## CaFeV(P2O7)2 in P1
r2SCAN+U results
bulk-to-shear modulus ratio: 1.75
v_l: 6.01 km/s
sound velocity v_T (shear mode): 3.42 km/s
average speed of sound: 3.81 km/s
characteristic Debye temperature Θ: 488 K
κ_min: 1.3 W m-1 K-1

## Sr2Ta2O7 in Fd-3m
r²SCAN results
bulk-to-shear modulus ratio: 1.60
v_l: 6.55 km/s
sound velocity v_T (shear mode): 3.82 km/s
average speed of sound: 4.24 km/s
characteristic Debye temperature Θ: 528 K
κ_min: 1.4 W m-1 K-1

## Ca4Au3Bi in I4/mmm
r²SCAN results
remark: metallic, and in good metals electrons carry most of the heat
bulk-to-shear modulus ratio: 2.04
v_l: 3.25 km/s
sound velocity v_T (shear mode): 1.77 km/s
average speed of sound: 1.97 km/s
characteristic Debye temperature Θ: 200 K
κ_min: 0.44 W m-1 K-1

## Ti8CoNi3 in P4/mmm
r²SCAN results
remark: metallic, and in good metals electrons carry most of the heat
bulk-to-shear modulus ratio: 2.18
v_l: 6.37 km/s
sound velocity v_T (shear mode): 3.40 km/s
average speed of sound: 3.80 km/s
characteristic Debye temperature Θ: 465 K
κ_min: 1.2 W m-1 K-1

## Sr2AgSn2 in C2/m
r²SCAN results
remark: metallic, and in good metals electrons carry most of the heat
bulk-to-shear modulus ratio: 1.52
v_l: 3.67 km/s
sound velocity v_T (shear mode): 2.17 km/s
average speed of sound: 2.41 km/s
characteristic Debye temperature Θ: 230 K
κ_min: 0.46 W m-1 K-1

## MgMnO(AsO4) in P2_12_12_1
r2SCAN+U results
bulk-to-shear modulus ratio: 2.28
v_l: 5.08 km/s
sound velocity v_T (shear mode): 2.67 km/s
average speed of sound: 2.98 km/s
characteristic Debye temperature Θ: 380 K
κ_min: 1.1 W m-1 K-1

## CaBiCuS3 in P21/m
r²SCAN results
bulk-to-shear modulus ratio: 2.29
v_l: 4.27 km/s
sound velocity v_T (shear mode): 2.24 km/s
average speed of sound: 2.51 km/s
characteristic Debye temperature Θ: 265 K
κ_min: 0.61 W m-1 K-1

## MgAl2O4 in Imma
r²SCAN results
bulk-to-shear modulus ratio: 1.61
v_l: 10.3 km/s
sound velocity v_T (shear mode): 6.00 km/s
average speed of sound: 6.65 km/s
characteristic Debye temperature Θ: 943 K
κ_min: 2.8 W m-1 K-1
measured: MgAl2O4 (spinel, Fd-3m): longitudinal speed of sound 9.785 km/s (298 K, zero-pressure intercept of fit to high-pressure data, sideband fluorescence), transverse speed of sound 5.522 km/s (single crystal, 298 K, natural spinel disordered by heat treatment, isotropic average from single-crystal elastic constants, resonant ultrasound), Debye temperature 863 K (single crystal, 298 K, from elastic constants, Hill average from single-crystal elastic constants, ultrasonic pulse)

## Ta2Nb in P-3m1
r²SCAN results
remark: metallic, and in good metals electrons carry most of the heat
bulk-to-shear modulus ratio: 3.36
v_l: 4.40 km/s
sound velocity v_T (shear mode): 2.03 km/s
average speed of sound: 2.29 km/s
characteristic Debye temperature Θ: 260 K
κ_min: 0.69 W m-1 K-1

## Y2RuZn3 in R-3m
r²SCAN results
remark: metallic, and in good metals electrons carry most of the heat
bulk-to-shear modulus ratio: 2.08
v_l: 4.79 km/s
sound velocity v_T (shear mode): 2.59 km/s
average speed of sound: 2.89 km/s
characteristic Debye temperature Θ: 328 K
κ_min: 0.80 W m-1 K-1

## Cu2MgMn3O8 in P4_332
r2SCAN+U results
bulk-to-shear modulus ratio: 2.50
v_l: 7.05 km/s
sound velocity v_T (shear mode): 3.60 km/s
average speed of sound: 4.03 km/s
characteristic Debye temperature Θ: 554 K
κ_min: 1.7 W m-1 K-1

## CaMn2AsN in Cmcm
r²SCAN results
bulk-to-shear modulus ratio: 1.39
v_l: 5.38 km/s
sound velocity v_T (shear mode): 3.26 km/s
average speed of sound: 3.60 km/s
characteristic Debye temperature Θ: 426 K
κ_min: 1.0 W m-1 K-1

## Y6As2P3S in C2/m
r²SCAN results
remark: metallic, and in good metals electrons carry most of the heat
bulk-to-shear modulus ratio: 1.41
v_l: 5.99 km/s
sound velocity v_T (shear mode): 3.61 km/s
average speed of sound: 4.00 km/s
characteristic Debye temperature Θ: 417 K
κ_min: 0.90 W m-1 K-1

## Sc3CoRu2Ga3 in P-62m
r²SCAN results
remark: metallic, and in good metals electrons carry most of the heat
bulk-to-shear modulus ratio: 3.23
v_l: 5.16 km/s
sound velocity v_T (shear mode): 2.41 km/s
average speed of sound: 2.72 km/s
characteristic Debye temperature Θ: 321 K
κ_min: 0.87 W m-1 K-1

## RuPt in R-3m
r²SCAN results
remark: metallic, and in good metals electrons carry most of the heat
bulk-to-shear modulus ratio: 2.28
v_l: 5.21 km/s
sound velocity v_T (shear mode): 2.74 km/s
average speed of sound: 3.06 km/s
characteristic Debye temperature Θ: 375 K
κ_min: 1.0 W m-1 K-1

## Sr2MnPd3Sb4 in P-4m2
r²SCAN results
remark: metallic, and in good metals electrons carry most of the heat
bulk-to-shear modulus ratio: 3.30
v_l: 3.82 km/s
sound velocity v_T (shear mode): 1.77 km/s
average speed of sound: 2.00 km/s
characteristic Debye temperature Θ: 207 K
κ_min: 0.50 W m-1 K-1

## HfTi5Al3 in P6_3/mcm
r²SCAN results
remark: metallic, and in good metals electrons carry most of the heat
bulk-to-shear modulus ratio: 1.55
v_l: 6.24 km/s
sound velocity v_T (shear mode): 3.68 km/s
average speed of sound: 4.07 km/s
characteristic Debye temperature Θ: 471 K
κ_min: 1.1 W m-1 K-1

## Cd2Sn2Sb3As in C2
r2SCAN+rVV10 results
bulk-to-shear modulus ratio: 2.26
v_l: 3.64 km/s
sound velocity v_T (shear mode): 1.92 km/s
average speed of sound: 2.14 km/s
characteristic Debye temperature Θ: 200 K
κ_min: 0.41 W m-1 K-1

## Ce3Ru4Al12 in P6_3/mmc
r²SCAN results
remark: metallic, and in good metals electrons carry most of the heat
bulk-to-shear modulus ratio: 1.48
v_l: 6.25 km/s
sound velocity v_T (shear mode): 3.73 km/s
average speed of sound: 4.13 km/s
characteristic Debye temperature Θ: 477 K
κ_min: 1.2 W m-1 K-1

## Fe2Al5 in P6_3/mmc
r²SCAN results
remark: metallic, and in good metals electrons carry most of the heat
bulk-to-shear modulus ratio: 1.33
v_l: 7.53 km/s
sound velocity v_T (shear mode): 4.61 km/s
average speed of sound: 5.09 km/s
characteristic Debye temperature Θ: 629 K
κ_min: 1.6 W m-1 K-1

## Mg16MnAl12 in Cm
r²SCAN results
remark: metallic, and in good metals electrons carry most of the heat
bulk-to-shear modulus ratio: 1.82
v_l: 6.48 km/s
sound velocity v_T (shear mode): 3.65 km/s
average speed of sound: 4.07 km/s
characteristic Debye temperature Θ: 451 K
κ_min: 1.1 W m-1 K-1

## KUTaS6 in P312
r2SCAN+rVV10 results
bulk-to-shear modulus ratio: 2.51
v_l: 2.97 km/s
sound velocity v_T (shear mode): 1.51 km/s
average speed of sound: 1.70 km/s
characteristic Debye temperature Θ: 168 K
κ_min: 0.37 W m-1 K-1

## Sc2CuSe in Cmcm
r²SCAN results
remark: metallic, and in good metals electrons carry most of the heat
bulk-to-shear modulus ratio: 1.92
v_l: 5.48 km/s
sound velocity v_T (shear mode): 3.04 km/s
average speed of sound: 3.38 km/s
characteristic Debye temperature Θ: 377 K
κ_min: 0.90 W m-1 K-1

## Fe3Al in P4/mmm
r²SCAN results
remark: metallic, and in good metals electrons carry most of the heat
bulk-to-shear modulus ratio: 3.36
v_l: 5.65 km/s
sound velocity v_T (shear mode): 2.61 km/s
average speed of sound: 2.94 km/s
characteristic Debye temperature Θ: 380 K
κ_min: 1.1 W m-1 K-1